Calculated properties

Sr5NiNb36O96 in Pm | r2SCAN meta-GGA | unit cell volume: 1798 Å³ | number of formula units Z: 1
Ni3Cu6Sn2Bi in P3m1 | SevenNet-l3i5 (machine-learned potential) | unit cell volume (12 atoms): 177.6 Å³
FeCoSn2 in P6/mmm | MACE-MPA-0 (machine-learned potential) | unit cell volume (12 atoms): 208.5 Å³
TiWCu in P4/nmm | PET-MAD-S 1.6 (machine-learned potential) | unit cell volume: 87.52 Å³ | number of atoms in the cell: 6
YPdHg in P-62m | r2SCAN meta-GGA | unit cell volume (9 atoms): 193.3 Å³ | volume per atom: 21.48 Å³
Ga2BAs3 in Cc | r2SCAN meta-GGA | unit cell volume: 463.2 Å³ | number of atoms in the cell: 24
Fe9Sn in P-1 | r2SCAN meta-GGA | unit cell volume (80 atoms): 1003 Å³
GaB4P5 in R3m | r2SCAN meta-GGA | unit cell volume (hexagonal axes): 394.9 Å³ | number of atoms in the cell: 30
Rb3F5 in P4/mmm | r2SCAN meta-GGA | unit cell volume (Z = 1): 170.5 Å³ | volume per atom: 21.31 Å³
CaCuGa2Si in C2 | PET-OMAD-S (machine-learned potential) | unit cell volume (Z = 2): 173.7 Å³ | volume per atom: 17.37 Å³
NaBa2La4Zn14Al6 in I4/mmm | r2SCAN+rVV10 | unit cell volume: 1192 Å³ | number of formula units Z: 2
NaAlSTe in I212121 | PET-OMAD-S (machine-learned potential) | unit cell volume: 429.6 Å³ | number of atoms in the cell: 16
TiNbS4 in Cmmm | GFN1-xTB (tight binding) | unit cell volume: 223.6 Å³ | number of atoms in the cell: 12 | volume per atom: 18.63 Å³
HfSSe in P3m1 | optB88-vdW | unit cell volume (3 atoms): 71.90 Å³
Ba6MoWO12 in R-3 | PET-MAD-S 1.6 (machine-learned potential) | unit cell volume (hexagonal axes): 1101 Å³ | number of formula units Z: 3
TiC in P-6m2 | DFT (PBEsol) | unit cell volume: 21.02 Å³ | number of atoms in the cell: 2 | volume per atom: 10.51 Å³